SnAg₂TeS₂ (space group #44) | HSE06 + SOC | undoped conductivity over relaxation time (600 K): 0.00039 ×10¹⁸ per Ω m s | undoped conductivity over relaxation time (900 K): 0.015 ×10¹⁸ per Ω m s
MgBaSi (space group #129) | r²SCAN + SOC (remark: The undoped crystal's own electrons and holes change the coefficient by 10 μV/K or more up to 10²⁰ per cm³ at 300 K, up to 10²⁰ at 600 K and up to 10²¹ at 900 K, and the second set's often at heavier doping and lower temperature too. Those values hang on the overlap, and on giving electrons and holes the same relaxation time. r2SCAN can close a real gap. HSE06 gives these bands no gap) | undoped conductivity over relaxation time (a, 300 K): 36 ×10¹⁸ per Ω m s | undoped conductivity over relaxation time (a, 600 K): 38 ×10¹⁸ per Ω m s | undoped conductivity over relaxation time (a, 900 K): 41 ×10¹⁸ per Ω m s | undoped conductivity over relaxation time (c, 300 K): 12 ×10¹⁸ per Ω m s | undoped conductivity over relaxation time (c, 600 K): 12 ×10¹⁸ per Ω m s | undoped conductivity over relaxation time (c, 900 K): 12 ×10¹⁸ per Ω m s
Ca₃SiO (space group #74) | HSE06 + SOC | undoped conductivity over relaxation time (a, 300 K): 1.9e-05 ×10¹⁸ per Ω m s | undoped conductivity over relaxation time (a, 600 K): 0.018 ×10¹⁸ per Ω m s | undoped conductivity over relaxation time (a, 900 K): 0.23 ×10¹⁸ per Ω m s | undoped conductivity over relaxation time (b, 300 K): 2.2e-05 ×10¹⁸ per Ω m s | undoped conductivity over relaxation time (b, 600 K): 0.020 ×10¹⁸ per Ω m s | undoped conductivity over relaxation time (b, 900 K): 0.24 ×10¹⁸ per Ω m s
PbS₂ (space group #140) | HSE06 + SOC | undoped conductivity over relaxation time (300 K): 0.0093 ×10¹⁸ per Ω m s | undoped conductivity over relaxation time (600 K): 0.28 ×10¹⁸ per Ω m s | undoped conductivity over relaxation time (900 K): 1.1 ×10¹⁸ per Ω m s
Pu2C3-type Y₂C₃ | HSE06 + SOC | undoped conductivity over relaxation time (300 K): 32 ×10¹⁸ per Ω m s | undoped conductivity over relaxation time (600 K): 41 ×10¹⁸ per Ω m s | undoped conductivity over relaxation time (900 K): 50 ×10¹⁸ per Ω m s
GaHg₂CuTe₄ (space group #121) | r²SCAN + SOC (remark: The undoped crystal's own electrons and holes change the coefficient by 10 μV/K or more up to 10¹⁹ per cm³ at 300 K, up to 10¹⁹ at 600 K and up to 10²⁰ at 900 K, and the second set's often at heavier doping and lower temperature too. Those values, of which some even have their sign reversed, hang on the gap, and on giving electrons and holes the same relaxation time. r2SCAN usually makes a gap too narrow) | undoped conductivity over relaxation time (a, 300 K): 0.38 ×10¹⁸ per Ω m s | undoped conductivity over relaxation time (a, 600 K): 1.2 ×10¹⁸ per Ω m s | undoped conductivity over relaxation time (a, 900 K): 2.2 ×10¹⁸ per Ω m s | undoped conductivity over relaxation time (c, 300 K): 0.23 ×10¹⁸ per Ω m s | undoped conductivity over relaxation time (c, 600 K): 0.83 ×10¹⁸ per Ω m s | undoped conductivity over relaxation time (c, 900 K): 1.7 ×10¹⁸ per Ω m s
SrTe2 (space group I4/mcm) | HSE06 + SOC | undoped conductivity over relaxation time (600 K): 0.0029 ×10¹⁸ per Ω m s | undoped conductivity over relaxation time (900 K): 0.082 ×10¹⁸ per Ω m s
BiSbTe (space group #62) | HSE06 + SOC | undoped conductivity over relaxation time (c, 300 K): 2.0 ×10¹⁸ per Ω m s | undoped conductivity over relaxation time (c, 600 K): 4.3 ×10¹⁸ per Ω m s | undoped conductivity over relaxation time (c, 900 K): 7.0 ×10¹⁸ per Ω m s
CaPtO3 (space group Cmcm) | r²SCAN + SOC | undoped conductivity over relaxation time (a, 900 K): 0.00093 ×10¹⁸ per Ω m s | undoped conductivity over relaxation time (b, 900 K): 0.00063 ×10¹⁸ per Ω m s | undoped conductivity over relaxation time (c, 900 K): 0.00070 ×10¹⁸ per Ω m s
NdSb (space group #225) | HSE06 | undoped conductivity over relaxation time (300 K): 110 ×10¹⁸ per Ω m s | undoped conductivity over relaxation time (600 K): 110 ×10¹⁸ per Ω m s | undoped conductivity over relaxation time (900 K): 110 ×10¹⁸ per Ω m s
CuYCaTe₂Se (space group #63) | HSE06 + SOC | undoped conductivity over relaxation time (a, 600 K): 0.00024 ×10¹⁸ per Ω m s | undoped conductivity over relaxation time (a, 900 K): 0.012 ×10¹⁸ per Ω m s | undoped conductivity over relaxation time (b, 600 K): 0.00013 ×10¹⁸ per Ω m s | undoped conductivity over relaxation time (b, 900 K): 0.0067 ×10¹⁸ per Ω m s | undoped conductivity over relaxation time (c, 600 K): 0.00014 ×10¹⁸ per Ω m s | undoped conductivity over relaxation time (c, 900 K): 0.0057 ×10¹⁸ per Ω m s
IrSb₂ (space group #14) | HSE06 + SOC | undoped conductivity over relaxation time (600 K): 0.0073 ×10¹⁸ per Ω m s | undoped conductivity over relaxation time (900 K): 0.17 ×10¹⁸ per Ω m s
Ag2IF·H2O (space group P21) | r²SCAN + SOC | undoped conductivity over relaxation time (best conducting, 900 K): 0.0012 ×10¹⁸ per Ω m s | undoped conductivity over relaxation time (second, 900 K): 0.00094 ×10¹⁸ per Ω m s | undoped conductivity over relaxation time (third, 900 K): 0.00042 ×10¹⁸ per Ω m s
La₃SbN₂ (space group #59) | r²SCAN + SOC (remark: The undoped crystal's own electrons and holes change the coefficient by 10 μV/K or more up to 10¹⁸ per cm³ at 300 K, up to 10¹⁹ at 600 K and up to 10²⁰ at 900 K, and the second set's often at heavier doping and lower temperature too. Those values hang on the gap, and on giving electrons and holes the same relaxation time. r2SCAN usually makes a gap too narrow. HSE06 gives these bands a gap of 0.25 eV) | undoped conductivity over relaxation time (c, 300 K): 0.083 ×10¹⁸ per Ω m s | undoped conductivity over relaxation time (c, 600 K): 0.89 ×10¹⁸ per Ω m s | undoped conductivity over relaxation time (c, 900 K): 2.4 ×10¹⁸ per Ω m s
Ga₂InN₃ (space group #36) | r²SCAN + SOC | undoped conductivity over relaxation time (a, 900 K): 0.0015 ×10¹⁸ per Ω m s | undoped conductivity over relaxation time (b, 900 K): 0.0015 ×10¹⁸ per Ω m s | undoped conductivity over relaxation time (c, 900 K): 0.0015 ×10¹⁸ per Ω m s
BiSbTe₃ (space group #160) | HSE06 + SOC | undoped conductivity over relaxation time (a, 300 K): 0.63 ×10¹⁸ per Ω m s | undoped conductivity over relaxation time (a, 600 K): 3.7 ×10¹⁸ per Ω m s | undoped conductivity over relaxation time (a, 900 K): 8.4 ×10¹⁸ per Ω m s | undoped conductivity over relaxation time (c, 300 K): 0.17 ×10¹⁸ per Ω m s | undoped conductivity over relaxation time (c, 600 K): 1.0 ×10¹⁸ per Ω m s | undoped conductivity over relaxation time (c, 900 K): 2.4 ×10¹⁸ per Ω m s
CrLa₆O₁₂ (space group #148) | r²SCAN + SOC (remark: The undoped crystal's own electrons and holes change the coefficient by 10 μV/K or more up to 10¹⁹ per cm³ at 900 K, and the second set's often at heavier doping and lower temperature too. Those values hang on the gap, and on giving electrons and holes the same relaxation time. r2SCAN usually makes a gap too narrow. HSE06 gives these bands a gap of 2.03 eV; The holes are so heavy that they may hop rather than move in bands, which the calculation assumes) | undoped conductivity over relaxation time (a, 600 K): 0.00021 ×10¹⁸ per Ω m s | undoped conductivity over relaxation time (a, 900 K): 0.0095 ×10¹⁸ per Ω m s | undoped conductivity over relaxation time (c, 600 K): 0.00017 ×10¹⁸ per Ω m s | undoped conductivity over relaxation time (c, 900 K): 0.0081 ×10¹⁸ per Ω m s
4H-SnSe2 (space group P63mc) | r²SCAN + SOC (remark: The undoped crystal's own electrons and holes change the coefficient by 10 μV/K or more up to 10¹⁸ per cm³ at 600 K and up to 10¹⁹ at 900 K, and the second set's often at heavier doping and lower temperature too. Those values, of which some even have their sign reversed, hang on the gap, and on giving electrons and holes the same relaxation time. r2SCAN usually makes a gap too narrow. HSE06 gives these bands a gap of 1.03 eV) | undoped conductivity over relaxation time (600 K): 0.018 ×10¹⁸ per Ω m s | undoped conductivity over relaxation time (900 K): 0.31 ×10¹⁸ per Ω m s
SrTeS₂ (space group #15) | HSE06 + SOC | undoped conductivity over relaxation time (best conducting, 900 K): 0.0037 ×10¹⁸ per Ω m s | undoped conductivity over relaxation time (second, 900 K): 0.0036 ×10¹⁸ per Ω m s | undoped conductivity over relaxation time (third, 900 K): 0.00044 ×10¹⁸ per Ω m s
IrSiTe (space group #14) | r²SCAN + SOC (remark: The undoped crystal's own electrons and holes change the coefficient by 10 μV/K or more up to 10¹⁸ per cm³ at 900 K, and the second set's often at heavier doping and lower temperature too. Those values hang on the gap, and on giving electrons and holes the same relaxation time. r2SCAN usually makes a gap too narrow. HSE06 gives these bands a gap of 1.51 eV) | undoped conductivity over relaxation time (best conducting, 600 K): 0.00038 ×10¹⁸ per Ω m s | undoped conductivity over relaxation time (best conducting, 900 K): 0.027 ×10¹⁸ per Ω m s | undoped conductivity over relaxation time (second, 600 K): 0.00021 ×10¹⁸ per Ω m s | undoped conductivity over relaxation time (second, 900 K): 0.017 ×10¹⁸ per Ω m s | undoped conductivity over relaxation time (third, 600 K): 0.00015 ×10¹⁸ per Ω m s | undoped conductivity over relaxation time (third, 900 K): 0.013 ×10¹⁸ per Ω m s
CuAu-I ordered In₀.₅Ga₀.₅As | HSE06 + SOC | undoped conductivity over relaxation time (300 K): 6e-06 ×10¹⁸ per Ω m s | undoped conductivity over relaxation time (600 K): 0.0069 ×10¹⁸ per Ω m s | undoped conductivity over relaxation time (900 K): 0.093 ×10¹⁸ per Ω m s
Mg4GeSi (space group P4/mmm) | HSE06 + SOC | undoped conductivity over relaxation time (300 K): 0.00075 ×10¹⁸ per Ω m s | undoped conductivity over relaxation time (600 K): 0.12 ×10¹⁸ per Ω m s | undoped conductivity over relaxation time (900 K): 0.85 ×10¹⁸ per Ω m s
ZnIn2Se4 (space group I-4) | r²SCAN + SOC | undoped conductivity over relaxation time (900 K): 0.00089 ×10¹⁸ per Ω m s
Ca2ZnP2 (space group Cmc21) | r²SCAN + SOC | undoped conductivity over relaxation time (600 K): 1.5e-05 ×10¹⁸ per Ω m s | undoped conductivity over relaxation time (900 K): 0.0020 ×10¹⁸ per Ω m s
NbRhSr₄O₈ (space group #65) | r²SCAN + SOC | undoped conductivity over relaxation time (a, 900 K): 0.00062 ×10¹⁸ per Ω m s | undoped conductivity over relaxation time (b, 900 K): 1.8e-05 ×10¹⁸ per Ω m s | undoped conductivity over relaxation time (c, 900 K): 0.00061 ×10¹⁸ per Ω m s
InCuTe₂ (space group #122) | r²SCAN + SOC (remark: The undoped crystal's own electrons and holes change the coefficient by 10 μV/K or more up to 10¹⁸ per cm³ at 600 K and up to 10¹⁹ at 900 K, and the second set's often at heavier doping and lower temperature too. Those values, of which some even have their sign reversed, hang on the gap, and on giving electrons and holes the same relaxation time. r2SCAN usually makes a gap too narrow. HSE06 gives these bands a gap of 0.80 eV) | undoped conductivity over relaxation time (300 K): 0.0029 ×10¹⁸ per Ω m s | undoped conductivity over relaxation time (600 K): 0.13 ×10¹⁸ per Ω m s | undoped conductivity over relaxation time (900 K): 0.57 ×10¹⁸ per Ω m s